{"formula": "B1 RbH", "xc": "optB86b-vdW", "volume of the conventional unit cell [Å³]": 210.2, "number of formula units Z": 4, "volume per atom [Å³]": 26.27}
{"formula": "hexagonal intermetallic LaRh2Zn3", "sg": "P6/mmm", "xc": "r2SCAN", "volume of the conventional unit cell [Å³]": 104.7, "number of formula units Z": 1}
{"formula": "monoclinic BeSnF4 (beryllium tin fluoride)", "sg": "P2/c", "xc": "rev-vdW-DF2", "volume of the conventional unit cell [Å³]": 177.4, "number of atoms in the cell": 12, "volume per atom [Å³]": 14.78}
{"formula": "tetragonal LiCo2GaO4 (lithium cobalt gallium oxide)", "sg": "I-42m", "xc": "HSE06", "remark": "not the ground state", "volume of the conventional unit cell (Z = 2) [Å³]": 183.1}
{"formula": "PtCuBe2", "sg": "Fm-3m", "xc": "r2SCAN", "volume of the conventional unit cell (16 atoms) [Å³]": 169.1, "volume per atom [Å³]": 10.57}
{"formula": "trigonal Cs3P2Cl9", "sg": "P-3m1", "xc": "PBEsol", "volume of the conventional unit cell [Å³]": 401.9, "number of formula units Z": 1}
{"formula": "Sr24Hf5MoO36", "sg": "P-3", "xc": "r2SCAN0", "volume of the conventional unit cell [Å³]": 1016, "number of formula units Z": 1}
{"formula": "Ba2ScNbO6", "sg": "P4/mmm", "xc": "MACE-MPA-0 (machine-learned potential)", "volume of the conventional unit cell (10 atoms) [Å³]": 145.7}
{"formula": "hexagonal Rb2Cu2SeTe", "sg": "P-6m2", "xc": "r2SCAN", "volume of the conventional unit cell (6 atoms) [Å³]": 171.9}
{"formula": "tetragonal In4GaP4As", "sg": "I-4m2", "xc": "PET-OMat-S (machine-learned potential)", "volume of the conventional unit cell [Å³]": 517.2, "number of formula units Z": 2}
{"formula": "trigonal SbGaSO6", "sg": "P312", "xc": "r2SCAN", "volume of the conventional unit cell [Å³]": 98.19, "number of atoms in the cell": 9, "volume per atom [Å³]": 10.91}
{"formula": "CrSbO4", "sg": "P-421m", "xc": "r2SCAN+U+rVV10", "volume of the conventional unit cell (Z = 2) [Å³]": 129.1}
{"formula": "trigonal HfMoS3Te", "sg": "P3m1", "xc": "PBE+D3(BJ)", "volume of the conventional unit cell [Å³]": 122.0, "number of atoms in the cell": 6, "volume per atom [Å³]": 20.34}
{"formula": "MgCd2Zn2Te5", "sg": "I-4m2", "xc": "PET-MAD-S 1.6 (machine-learned potential)", "volume of the conventional unit cell [Å³]": 641.7, "number of formula units Z": 2}
{"formula": "monoclinic intermetallic Ag5Au5Zn2", "sg": "C2/m", "xc": "r2SCAN", "volume of the conventional unit cell (Z = 2) [Å³]": 404.6}
{"formula": "BaCaSn", "sg": "Pnma", "xc": "r2SCAN", "volume of the conventional unit cell [Å³]": 457.8, "number of atoms in the cell": 12}
{"formula": "In2TeN", "sg": "P4/mmm", "xc": "PBEsol", "volume of the conventional unit cell [Å³]": 87.59, "number of formula units Z": 1}
{"formula": "orthorhombic Cu6AsPS4Se4", "sg": "Amm2", "xc": "PBEsol", "volume of the conventional unit cell [Å³]": 601.3, "number of atoms in the cell": 32, "volume per atom [Å³]": 18.79}
{"formula": "rhombohedral Ti2NbTa2C5 (titanium niobium tantalum carbide)", "sg": "R3m", "xc": "r2SCAN", "volume of the conventional unit cell (hexagonal axes, Z = 3) [Å³]": 324.0}
{"formula": "triclinic intermetallic BaGa", "sg": "P-1", "xc": "r2SCAN", "volume of the conventional unit cell [Å³]": 267.8, "number of formula units Z": 4, "volume per atom [Å³]": 33.48}
{"formula": "LaPdAs", "sg": "I41md", "xc": "HISS", "volume of the conventional unit cell [Å³]": 271.1, "number of formula units Z": 4}
{"formula": "baddeleyite-type TaNO", "xc": "r2SCAN", "volume of the conventional unit cell (12 atoms) [Å³]": 128.6}
{"formula": "tetragonal TaWN (tantalum tungsten nitride)", "sg": "P4/nmm", "xc": "LDA", "volume of the conventional unit cell [Å³]": 71.92, "number of formula units Z": 2}
{"formula": "hexagonal intermetallic PtAu", "sg": "P63/mmc", "xc": "SG4", "volume of the conventional unit cell (4 atoms) [Å³]": 63.60}
{"formula": "ThSiTe", "sg": "I4/mmm", "xc": "r2SCAN", "volume of the conventional unit cell [Å³]": 322.8, "number of formula units Z": 4}
{"formula": "monoclinic Y6As5Bi", "sg": "C2/m", "xc": "PET-OMAD-S (machine-learned potential)", "volume of the conventional unit cell (24 atoms) [Å³]": 594.9}
{"formula": "low quartz (SiO2)", "xc": "r2SCAN+rVV10", "volume of the conventional unit cell [Å³]": 110.4, "number of atoms in the cell": 9}
{"formula": "hexagonal intermetallic CaScGa", "sg": "P63/mmc", "xc": "PBEsol", "volume of the conventional unit cell (Z = 2) [Å³]": 137.0, "volume per atom [Å³]": 22.83}
{"formula": "zinc-blende SiGe", "xc": "HSE06", "volume of the conventional unit cell [Å³]": 171.1, "number of formula units Z": 4}
{"formula": "orthorhombic Al2STe2", "sg": "Imm2", "xc": "PET-OMAD-S (machine-learned potential)", "volume of the conventional unit cell (10 atoms) [Å³]": 281.5}
{"formula": "Mg2AuAg", "sg": "Fm-3m", "xc": "LDA", "volume of the conventional unit cell (16 atoms) [Å³]": 268.3}
{"formula": "hexagonal Rb3BSe3", "sg": "P63/m", "xc": "HSE06", "volume of the conventional unit cell (14 atoms) [Å³]": 534.5, "volume per atom [Å³]": 38.18}